- Hg3La11N5 (No. 38): r2SCAN magnetic moment 0.00 μB/formula unit
- MnHgSeTe (No. 115): r2SCAN (remark: not the ground state) magnetic moment per formula unit 5.00 μB
- CrAlF5 (No. 71): r²SCAN+U magnetic moment 4.00 μB per formula unit
- orthorhombic IrSi: r2SCAN magnetic moment per formula unit 0.00 μB
- VTl5F8 (No. 166): r2SCAN (remark: another spin order may be lower) net moment per formula unit 2.00 μB
- Zn3Tl2Se4 (No. 115): r²SCAN+rVV10 total spin moment per formula unit 0.00 μB
- AuNiSe2 (No. 194): r2SCAN total magnetic moment 0.00 μB/formula unit
- Y4Ti4Pb3Ge (I4mm): PBEsol (remark: another spin order may be lower) total spin moment 0.87 μB/formula unit
- PuHgLi2Cl8 (No. 10): r²SCAN+rVV10 net magnetic moment per f.u. 4.00 Bohr magnetons
- NiZnMg2O4 (No. 6): LDA (remark: another spin order may be lower) magnetic moment per formula unit 2.0 μB
- PbMn2O3(CO3) (R3): r²SCAN+rVV10 (remark: the magnetic order is undecided) net moment per formula unit 3.0 μB
- BSCl (P321): optB86b-vdW net magnetic moment per f.u. 0.00 Bohr magnetons